Calculated properties

VO(OH) in P21/c
functional: r²SCAN+rVV10
volume of the conventional unit cell: 129.4 Å³
number of formula units Z: 4

RuSbAs in Pmn21
functional: GGA-PBE
volume of the unit cell: 116.7 Å³
number of formula units Z: 2
volume per atom: 19.46 Å³

NiPdPtIn in F-43m
functional: r²SCAN
volume of the conventional unit cell (16 atoms): 243.2 Å³

CaBi3 in P-1
functional: r²SCAN+rVV10
unit cell volume: 258.8 Å³
number of formula units Z: 2
volume per atom: 32.35 Å³